First-principles data

When zirconium tin selenide (ZrSnSe4) in Pmn21 is calculated with r2SCAN+rVV10, the small-sphere absorption in water over the 400–700 nm range is 10 μm²/μm³ and the small-sphere absorption in water over the 700–1350 nm range is 2.8 μm²/μm³. When Sn4Sb2TeSe in Fmm2 is calculated with r2SCAN+rVV10, the small-sphere absorption in water over the 400–700 nm range is 10 μm²/μm³ and the small-sphere absorption in water over the 700–1350 nm range is 2.8 μm²/μm³. We ran r2SCAN+rVV10 on Ti3NbSe8 in R-3m and found that its small-sphere absorption in water over the 400–700 nm range is 16 μm²/μm³ and its small-sphere absorption in water over the 700–1350 nm range is 5.9 μm²/μm³. We ran r²SCAN on the Ba-Pt-Zn-Ga compound Ba2Pt4ZnGa3 in P-4m2 and found that its small-sphere absorption in water over the 400–700 nm range is 25 μm²/μm³ and its small-sphere absorption in water over the 700–1350 nm range is 6.3 μm²/μm³. We ran r²SCAN on ZrAu2Zn2 in Cmcm and found that its small-sphere absorption in water over the 400–700 nm range is 15 μm²/μm³ and its small-sphere absorption in water over the 700–1350 nm range is 5.2 μm²/μm³. When the Ti-Nb-Mo compound TiNb2Mo6 in P-1 is calculated with r²SCAN, the small-sphere absorption in water over the 400–700 nm range is 11 μm²/μm³ and the small-sphere absorption in water over the 700–1350 nm range is 3.4 μm²/μm³. When nickel germanide (Ni2Ge) in P21/m is calculated with r²SCAN, the small-sphere absorption in water over the 400–700 nm range is 19 μm²/μm³ and the small-sphere absorption in water over the 700–1350 nm range is 4.0 μm²/μm³. We ran r²SCAN on lanthanum iron boride (LaFe4B) in P6/mmm and found that its small-sphere absorption in water over the 400–700 nm range is 14 μm²/μm³ and its small-sphere absorption in water over the 700–1350 nm range is 4.9 μm²/μm³. We ran r²SCAN on scandium thallium boride (Sc3TlB) in Pm-3m and found that its small-sphere absorption in water over the 400–700 nm range is 14 μm²/μm³ and its small-sphere absorption in water over the 700–1350 nm range is 6.3 μm²/μm³. When the Mg-Ag-Au compound Mg2Ag3Au2 in C2/m is calculated with r²SCAN, the small-sphere absorption in water over the 400–700 nm range is 22 μm²/μm³ and the small-sphere absorption in water over the 700–1350 nm range is 1.7 μm²/μm³. We ran r²SCAN on lanthanum scandium rhodium arsenide (La2ScRh4As3) in P-4m2 and found that its small-sphere absorption in water over the 400–700 nm range is 11 μm²/μm³ and its small-sphere absorption in water over the 700–1350 nm range is 5.4 μm²/μm³. When strontium zinc germanide (Sr2ZnGe3) in Fmmm is calculated with r²SCAN, the small-sphere absorption in water over the 400–700 nm range is 13 μm²/μm³ and the small-sphere absorption in water over the 700–1350 nm range is 9.8 μm²/μm³. When AuSbSe in Cm is calculated with r2SCAN+rVV10, the small-sphere absorption in water over the 400–700 nm range is 12 μm²/μm³ and the small-sphere absorption in water over the 700–1350 nm range is 3.1 μm²/μm³. We ran r²SCAN on K4CePa3O12 in Im-3m and found that its small-sphere absorption in water over the 400–700 nm range is 1.4 μm²/μm³ and its small-sphere absorption in water over the 700–1350 nm range is 2.6 μm²/μm³.